| crystal | space group | theory | remark | result |
|---|---|---|---|---|
| Tl2CrTi2S6 | P-1 | DFT (r2SCAN) | - | conventional cell volume 244.0 Å³; number of atoms in the cell 11 |
| ScSiTe | Cmcm | DFT-PBE | - | unit-cell volume 311.0 Å³; number of formula units Z 4 |
| SnSi₃C₄ | P4̄3m | DFT-PBEsol | - | cell volume V 92.53 Å³; number of formula units Z 1 |
| GaInP₂ | P3m1 | PET-OMat-S (machine-learned potential) | - | cell volume V 94.57 Å³; number of formula units Z 1 |
| Bi₁₂YO₂₀ | I23 | DFT (r2SCAN) | - | volume of the unit cell (Z = 2) 1065 Å³ |
| Cu2O(O2) | C2/c | r2SCAN+U | - | volume of the conventional unit cell 200.0 Å³; number of formula units Z 4 |
| BaTeO₃ | P2₁/m | DFT-PBEsol | - | unit cell volume (Z = 2) 182.6 Å³; volume per atom 18.26 Å³ |
| PtNiLa₃KTe₃ | R3̄m | r2SCAN+D4 | - | unit-cell volume (hexagonal axes, 54 atoms) 1680 Å³ |
| In₄Pd₂CaSrSi₂ | C2 | HSEsol | - | cell volume V (20 atoms) 431.6 Å³; volume per atom 21.58 Å³ |
| Sc₄ZnMgO₈ | F4̄3m | DFT-PBEsol | - | unit cell volume 663.3 Å³; number of atoms in the cell 56 |
| In₅Cu₂La₄ | P2/m | DFT (r2SCAN) | - | conventional cell volume (Z = 1) 299.1 Å³ |
| Ti3Co3NiPtAl2 | Cm | DFT-PBEsol | - | cell volume (20 atoms) 257.0 Å³ |
| ZrBaGe₂Si₂ | Imm2 | DFT-PBE | - | volume of the unit cell 272.2 Å³; number of formula units Z 2 |
| NaHfTi2Ta4Bi2 | P4/mmm | DFT (r2SCAN) | - | cell volume 209.5 Å³; number of formula units Z 1; volume per atom 20.95 Å³ |
| CuIn4 | C2/m | DFT (r2SCAN) | doubtful: it relaxed to a cell whose proportions differ from the given one's by over 8% | conventional cell volume 231.3 Å³; number of formula units Z 2 |
| Fe | I4/mmm | DFT-PBE | - | cell volume (2 atoms) 21.51 Å³; volume per atom 10.76 Å³ |
| YSc4InN6 | Cm | PET-OMAD-S+D3(BJ) (machine-learned potential) | - | volume of the conventional unit cell 279.2 Å³; number of atoms in the cell 24 |
| Ti₂EuBaO₆ | P4/mmm | PET-OMat-S (machine-learned potential) | - | volume of the conventional unit cell 126.5 Å³; number of atoms in the cell 10 |
| Co3InSn2 | P-6m2 | DFT (r2SCAN) | - | cell volume (Z = 1) 103.3 Å³ |
| MgYLaBaPo₅ | Cmc2₁ | r2SCAN+rVV10 | - | unit cell volume (36 atoms) 1303 Å³ |
| Al₂Fe | Fddd | SOGGA | - | unit cell volume 300.2 Å³; number of formula units Z 8 |
| La₆NSe₃S₂ | C2/m | DFT-PBEsol | - | cell volume (24 atoms) 592.6 Å³ |
| AlIn₃N₃Sb | R3m | hybrid DFT (HSE06) | - | conventional cell volume (hexagonal axes, Z = 3) 432.6 Å³ |
| Np₃MnLi₄Se₈ | R3̄m | DFT (r2SCAN) | - | unit cell volume (hexagonal axes, 48 atoms) 1115 Å³; volume per atom 23.22 Å³ |
| CuLi₂O₂ | Immm | HSE06+D3 | - | unit cell volume 92.40 Å³; number of atoms in the cell 10 |
| Fe₈TaZr₃ | R3m | DFT (r2SCAN) | - | cell volume V (hexagonal axes, Z = 3) 522.4 Å³ |
| PaCo₂Tl₃O₆ | C2/m | r2SCAN+U | - | cell volume 360.5 Å³; number of atoms in the cell 24; volume per atom 15.02 Å³ |
| ordered GaSb₀.₅As₀.₅ | Imm2 | DFT (r2SCAN) | - | cell volume 871.2 Å³; number of atoms in the cell 32 |
| PdPt₂Ge₄ | R3̄m | DFT (r2SCAN) | - | unit cell volume (hexagonal axes, Z = 3) 369.3 Å³; volume per atom 17.59 Å³ |
| AuBa₄S₃ | Pmmm | r2SCAN+rVV10 | - | unit-cell volume (Z = 1) 267.6 Å³ |
| ThCr2Si2-type Co₂LaSi₂ | - | PET-OMat-S (machine-learned potential) | - | cell volume 161.3 Å³; number of atoms in the cell 10 |
| Hg₂Zn₂SSe₃ | P3m1 | DFT-PBEsol | - | conventional cell volume 197.8 Å³; number of formula units Z 1 |